ZnNaRb2Cl5 in Cmc21 by HSE06 => calculated least direct gap 4.71 eV, calculated band gap with spin-orbit coupling 4.70 eV
HgFr2Cl4 in I4/mmm by HSE06 => calculated least direct gap 3.86 eV, calculated band gap with spin-orbit coupling 2.52 eV, calculated least direct gap with spin-orbit coupling 3.73 eV
HfIn2O5 in Pnma by r2SCAN => calculated least direct gap 2.27 eV
NH3BH3 in Pmn21 by r2SCAN+rVV10 => calculated least direct gap 6.67 eV
Gd3BO3S3 in P-1 by HSE06 => calculated least direct gap 2.43 eV
RbPaOSe2 in P21/m by r2SCAN+rVV10 => calculated least direct gap 2.28 eV, calculated band gap with spin-orbit coupling 2.08 eV
EuSr3Cl8 in I4/mmm by HSE06 => calculated least direct gap 3.89 eV
Gd2SrO4 in Pnma by HSE06 => calculated least direct gap 5.07 eV
C4H11GaN2S2 in P21/c by HSE06 => calculated least direct gap 5.01 eV, calculated band gap with spin-orbit coupling 4.88 eV
ordered AgAlSe1.5S0.5 in C2 by HSE06 => calculated least direct gap 2.49 eV, calculated band gap with spin-orbit coupling 2.45 eV, density 4.68 g/cm³, energy above competing phases 4 meV/atom
C14H8F12FeP2 in C2/c by r2SCAN+rVV10 => calculated least direct gap 3.07 eV
α-BiAsO4 by HSE06 => calculated least direct gap 4.94 eV, calculated band gap with spin-orbit coupling 4.31 eV, calculated least direct gap with spin-orbit coupling 4.42 eV